With DFT (r2SCAN), we obtain for tetragonal B₂Ca₂O₇Si (P4̄2₁m, #113) (at 300 K) an upper cut-off frequency enclosing 50% of the integrated spectral thermal conductivity κ(ω) of 103 cm-1 and an upper cut-off frequency enclosing 90% of the integrated spectral thermal conductivity κ(ω) of 249 cm-1.